Calculated properties

Q: What does PBE+U give for AgFeAlF6 (silver iron aluminum fluoride) (P42nm)?
A: The unit cell volume is 237.1 Å³ and the number of atoms in the cell is 18.

Task: estimate the r²SCAN+rVV10 result for BaP3 (P21/c).
Answer: unit cell volume (Z = 4) 399.4 Å³ and volume per atom 24.96 Å³